Simulation summary

gallium oxide (GaO) (Immm, no. 71) by r2SCAN shifted to the HSE06 gap → refractive index at 589 nm for light polarized along a 2.08, RI at 589 nm (along b) 2.06, refractive index for 589 nm light polarised parallel to the c-axis 2.23
YbFe(PO4)2 (C2/m, no. 12) by r2SCAN+U → calculated bandgap energy 0.66 eV
CaCu4Zn intermetallic (F-43m, no. 216) by r2SCAN → plasma energy 5.53 eV, r.m.s. Fermi speed 5.43 ×10⁵ m/s, ρ0 × λ 9.54 ×10⁻¹⁶ Ω m²
Ni7Ge3Si (P-6m2, no. 187) by r2SCAN → formation energy -0.29 eV/atom
YB2/InGaAs2(001) by r2SCAN → specific interface energy γi 0.16 J m-2
monoclinic BaBiO3 (C2/m), electrons by HSE06 + spin-orbit coupling → thermoelectric power at 300 K and a carrier density of 1e+18 cm⁻³ -351 μV/K, thermoelectric power at 300 K and a carrier density of 1e+19 cm⁻³ -177 μV/K, thermoelectric power at 300 K and a carrier density of 1e+20 cm⁻³ -67 μV/K
Te2SO7 (Pmn21), C on O's site, site 2a at 0 0.36 0.22 by r2SCAN+rVV10 with HSE06 band edges (remark: The perfect crystal gains by a distortion that a defect or a carrier set off in another calculation, so it is probably unstable at 0 K, and these numbers are for the undistorted form) → ZPL position for electron capture by a center of charge 0 2.27 eV, configuration-coordinate crossing-point barrier for electron capture by the 0 charge state 0.01 eV
indium bromide (InBr3) (C2/m, no. 12), mobile electrons by r2SCAN + spin-orbit coupling → maximum power factor divided by relaxation time at 300 K 10 ×10¹⁰ W/(m K² s), maximum power factor divided by relaxation time at 600 K 24 ×10¹⁰ W/(m K² s), maximum power factor divided by relaxation time at 900 K 32 ×10¹⁰ W/(m K² s)
Mg3Y3PtCuAl (P-6) by LDA → reflectivity at 589 nm 61.70 %, n at 589 nm 2.229, imaginary refractive index (589 nm) 3.586, n at 193 nm 0.901, imaginary refractive index (193 nm) 1.952
Ba2SnP2 (P21/c) by r2SCAN+rVV10 → Vzz(Sn) 20.5 ×10²¹ V/m², ηQ(Sn) 0.50
α-Na2S2, at 300 K by r2SCAN → κL,a 1.9 W/(m K), phonon thermal conductivity along b 1.9 W/(m K), phonon thermal conductivity parallel to c 1.9 W/(m K)
Zr2GeSiSe2 (Immm), (001) surface by r2SCAN (remark: on (001), nearest to Se and Zr) → DFT-r2SCAN reaction barrier for H2 dissociation starting from the free molecule and clean surface 1.81 eV, EFS(H2 dissociation, adjacent fragments, r²SCAN) 1.53 eV, r2SCAN transition-state energy for H2 dissociation 1.81 eV
gallium tantalum telluride (GaTa4Te8) (F-43m, no. 216) by HSE06 → maximum absolute local magnetic moment on Ta (atomic-sphere integration) 0.14 μ_B
calcium copper gold germanide (CaCuAuGe2) (I-4m2, no. 119) by r2SCAN → calculated bandgap energy 0.00 eV
PdSe (P42/mbc), N on Se's site, site 8g at 0.4 0.9 0.25 by r2SCAN with HSE06 band edges → zero-phonon line energy E_ZPL for capture of a hole by the defect with charge -1 0.66 eV, relaxation energy E_rel (hole capture, initial charge -1) 0.07 eV, peak photon energy emitted if hole capture by the -1 charge state is radiative 0.59 eV, emission bandwidth at 300 K for hole capture by a center of charge -1 0.14 eV
Sc2PdZn6 intermetallic (C2/m, no. 12) by r2SCAN → rigidity modulus 26.2 GPa, Young's modulus E 72.2 GPa, Poisson ratio (ν) 0.38, density ρ 6.72 g cm⁻³, incompressibility K 99.2 GPa, A^U 3.8
BePo (F-43m) by HSE06+D3 → calculated Eg^dir 2.87 eV, calculated band gap with SOC 1.22 eV, density ρ 7.67 g cm⁻³; vs lab value: density = 7.3 g/cm³ (sphalerite)
VNb3C2N2 (P3m1, no. 156) by MACE-MPA-0 (machine-learned potential) → lowest optical phonon frequency at Γ (imaginary shown as negative) 86.20 1/cm
Th2O(PO4)2 (Cmce, no. 64), Th_i center by r2SCAN with HSE06 band edges → (2+/4+) defect level above the top of the valence band 3.22 eV, (2+/4+) defect level below the bottom of the conduction band 3.73 eV, (+/2+) defect level above the top of the valence band 5.17 eV, (+/2+) defect level below the bottom of the conduction band 1.78 eV
AgWS2I (P2/c, no. 13) by r2SCAN+rVV10 → density ρ 6.72 g cm⁻³, decomposition energy ΔEd (compound minus competing phases) 20 meV atom⁻¹, E_coh per atom 4.47 eV/atom
lanthanum rhodium oxide (LaRhO3) (Pnma, no. 62), at 600 K by r2SCAN → lattice thermal conductivity (kL) 3.1 W/(m K), isotope-pure lattice thermal conductivity (LTC) 3.1 W/(m K), lattice thermal conductivity at a grain size of 100 nm 2.6 W/(m K), lattice component of thermal diffusivity 0.98 mm²/s, volumetric heat capacity at constant volume 3.11 MJ/(m³ K), anharmonic phonon line width in % of frequency (heat-capacity-weighted average) 4.9
GeSe2 (Fdd2, no. 43), neutral V_Ge center, site 16b at 0.12 0.14 -0.02, Ge-rich by r2SCAN+rVV10 → total magnetic moment change ΔM 0.0 μ_B
PtSe (P42/mmc), (102) surface, ending in half a plane of Pt over PtSe2 by r2SCAN → surface energy per unit area 0.85 J m-2
PbSn2ZnSe3S (Cm, no. 8) by r2SCAN → one-third of the trace of the high-frequency dielectric tensor 10.06, long-wavelength refractive index n∞ averaged over polarisation directions 3.172
Ca2Ge3O8 (C2/m), Ca vacancy by r2SCAN with HSE06 band edges (remark: further charges may be stable) → ZPL position for electron capture by a center of charge -1 2.99 eV, relaxation energy E_rel (electron capture, initial charge -1) 1.27 eV, average phonon energy ⟨ħω⟩ for electron trapping at a defect of charge -1 65 meV, Huang–Rhys factor S (lower bound, electron capture, q = -1) 19.4, configuration-coordinate crossing-point barrier for electron capture by the -1 charge state 0.59 eV, luminescence peak if a centre of charge -1 captures an electron radiatively 1.72 eV
C8H7NS (P21) by r2SCAN+rVV10 shifted to the HSE06 gap → long-wavelength refractive index 1.81, high-frequency dielectric constant ε∞ 3.27, n at 589 nm 1.85, long-wavelength birefringence 0.287, 589 nm birefringence 0.316, Abbe number 24
calcium titanium oxide (CaTiO3) (Imma, no. 74), on the lattice of CaSnO3 by evGW0@r2SCAN → calculated minimum vertical band gap 3.915 eV; vs lab value: unstrained CaTiO3 (orthorhombic perovskite, Pnma): smallest direct gap = 3.5 eV (Gamma-Gamma, approximate)
amorphous 43.9Al2O3·30.2SiO2·25.9TiO2 by r2SCAN (remark: a learned potential made the glass) → static dielectric constant 8.679
scandium aluminum oxide (Sc2AlO) (P6_3/mmc, no. 194) by HSE06 → lowest optical phonon frequency at Γ (imaginary shown as negative) 96.97 1/cm
PdNbI6 (C2/m) by r2SCAN+rVV10 → energy above the hull (EAH) 46 meV atom⁻¹, E_coh per atom 2.91 eV/atom, density ρ 5.50 g cm⁻³, formation energy with SOC -0.403 eV/atom
rhombohedral perovskite BiAlO3, +2.4% biaxial strain in the (11-20) plane, other dimensions held by PBEsol → lowest optical phonon frequency at Γ (imaginary shown as negative) 69.66 1/cm, one-third of the trace of the high-frequency dielectric tensor 5.938, long-wavelength refractive index n∞ averaged over polarisation directions 2.437
copper iridium fluoride (CuIrF6) (P-1, no. 2), (10-1) face, half a plane of F termination above 2 F, CuIr, 2 F, 2 F, 2 F, CuIr, 2 F, 2 F, 2 F, CuIr, 2 F and 2 F, from the bulk band edges by r2SCAN → surface ionization potential (IP) 7.36 eV